DFT results

## CsKH₂O₂ (#1)
DFT-LDA results
remark: doubtful: the cell and its end members may not have kept one structure
mixing energy relative to CsHO and KHO in the Cmc21 structure: 29.77 meV atom⁻¹